PET-MAD-S 1.6 (machine-learned potential) gives Pb<sub>4</sub>TeSe<sub>3</sub> (Pm-3m) a unit cell volume of 248.7 Å³ and a number of formula units Z of 1.
LDA gives RbAgAu<sub>2</sub>Se<sub>2</sub> (C2/m) a cell volume (Z = 2) of 317.7 Å³.
r²SCAN gives HfSn<sub>2</sub>SiO<sub>8</sub> (C2/m) a unit-cell volume (24 atoms) of 263.9 Å³.
PBEsol predicts that Ba2In2O5 (C2/m) has a unit cell volume (18 atoms) of 303.8 Å³ and a volume per atom of 16.88 Å³.
r²SCAN+rVV10 predicts that LiNbTe<sub>2</sub> (P6<sub>3</sub>/mmc) has a unit cell volume (8 atoms) of 180.7 Å³ and a volume per atom of 22.59 Å³.
r²SCAN+rVV10 predicts that KNaY<sub>2</sub>Te<sub>4</sub> (R-3m) has a volume of the conventional unit cell (hexagonal axes, 24 atoms) of 792.7 Å³ and a volume per atom of 33.03 Å³.
PBEsol predicts that Zr<sub>4</sub>CoAg (I422) has a unit-cell volume (Z = 2) of 229.0 Å³.
PET-OMat-S (machine-learned potential) gives WNi<sub>7</sub> (Fm-3m) a conventional cell volume of 363.9 Å³ and a number of formula units Z of 4.
PBEsol0+SOC predicts that BaAsH (P2<sub>1</sub>/m) has a cell volume (Z = 2) of 152.0 Å³.
PBEsol predicts that NaCl-type mercuric sulfide (remark: doubtful) has a cell volume V (8 atoms) of 163.5 Å³ and a volume per atom of 20.44 Å³.
r²SCAN-L predicts that SrAu<sub>4</sub>In (F-43m) has a unit cell volume of 527.2 Å³ and a number of formula units Z of 4.
r²SCAN gives CaAl2TaS6 (P-1) a volume of the conventional unit cell of 425.2 Å³ and a number of formula units Z of 2.
PBEsol predicts that BaGd2CuO5 (Pnma) has a conventional cell volume of 496.4 Å³ and a number of atoms in the cell of 36.
r²SCAN predicts that Co<sub>5</sub>Rh (C2/m) has a unit cell volume of 139.4 Å³ and a number of formula units Z of 2.
PBEsol predicts that tantalum diarsenide (TaAs<sub>2</sub>) (C2/m) has a cell volume (12 atoms) of 212.3 Å³ and a volume per atom of 17.69 Å³.
PBE gives Na<sub>2</sub>HCl (R-3m) a unit cell volume (hexagonal axes, 12 atoms) of 228.4 Å³.
r²SCAN+rVV10 predicts that Cs<sub>4</sub>PbO<sub>4</sub> (P2<sub>1</sub>/c) has a cell volume V (36 atoms) of 931.7 Å³.
LDA gives calcium dihydride (CaH<sub>2</sub>) (P4<sub>2</sub>/mnm) a conventional cell volume (6 atoms) of 87.65 Å³.
r²SCAN+rVV10 predicts that V<sub>2</sub>P<sub>4</sub>S<sub>13</sub> (P-1) has a conventional cell volume (38 atoms) of 885.0 Å³.
HSE06 gives tin antimonide (SnSb) (Pmna) a cell volume (16 atoms) of 448.2 Å³ and a volume per atom of 28.01 Å³.
PBE predicts that Fe2P-type hafnium dioxide has a cell volume V (9 atoms) of 90.09 Å³.
r²SCAN predicts that VFe<sub>3</sub>B<sub>4</sub> (P2<sub>1</sub>/m) has a unit-cell volume (Z = 2) of 133.6 Å³ and a volume per atom of 8.350 Å³.
r²SCAN+rVV10 predicts that Ba<sub>2</sub>Zn<sub>2</sub>GePb (Amm2) has a cell volume (12 atoms) of 357.7 Å³ and a volume per atom of 29.81 Å³.
PET-OMat-S (machine-learned potential) gives CrNbZn<sub>4</sub> (F-43m) a volume of the conventional unit cell of 348.7 Å³, a number of atoms in the cell of 24 and a volume per atom of 14.53 Å³.
r²SCANh predicts that Ba<sub>2</sub>Sn<sub>3</sub>O<sub>8</sub> (C2/m) has a unit cell volume (26 atoms) of 418.1 Å³ and a volume per atom of 16.08 Å³.
PBEsol predicts that MgGa<sub>2</sub>GeN<sub>4</sub> (Pmm2) has a unit-cell volume of 93.07 Å³, a number of atoms in the cell of 8 and a volume per atom of 11.63 Å³.
vdW-DF3-opt2 predicts that TiV<sub>2</sub>Mo<sub>9</sub> (Immm) has a cell volume V (Z = 2) of 361.4 Å³.
optB88-vdW predicts that TaPtSe<sub>2</sub>Te<sub>2</sub> (P2/m) has a cell volume V (6 atoms) of 162.5 Å³ and a volume per atom of 27.09 Å³.
SevenNet-0+D3(BJ) (machine-learned potential) gives MgZnSi<sub>2</sub>O<sub>6</sub> (R3) a volume of the unit cell (hexagonal axes) of 269.0 Å³ and a number of formula units Z of 3.
PBEsol predicts that Fe<sub>3</sub>RuCu<sub>2</sub>Al<sub>6</sub> (I4mm) has a volume of the unit cell (Z = 2) of 293.2 Å³ and a volume per atom of 12.22 Å³.
BEEF-vdW gives MnMo (P4/nmm) (remark: not the ground state) a unit cell volume (Z = 2) of 55.30 Å³.
PET-MAD-S 1.6 (machine-learned potential) gives BiSbSeTe<sub>2</sub> (Imm2) a unit-cell volume of 622.9 Å³ and a number of atoms in the cell of 20.